{"compound": "C5H5Cl2N3", "space_group": "Iba2", "method": "r²SCAN+rVV10", "unit-cell volume (Z = 8) [Å³]": 1290}
{"compound": "monoclinic Ga2S3", "space_group": "Cc", "method": "r²SCAN+D4", "cell volume V [Å³]": 429.4, "number of atoms in the cell": 20}
{"compound": "ZrTe2", "space_group": "P-3m1", "method": "PBE+D3(BJ)", "unit cell volume (3 atoms) [Å³]": 85.12, "volume per atom [Å³]": 28.37}
{"compound": "L12 Ni3Si", "method": "AM05", "unit cell volume (4 atoms) [Å³]": 41.24, "volume per atom [Å³]": 10.31}